compound & space group & case & theory & longest distance from Co to its first shell of neighbours [Å] & strain normal to the (010) plane [%] \\
\hline
BiCoS & Pmn2_1 & +0.75% (010) biaxial strain & r2SCAN & 2.585 & -0.591 \\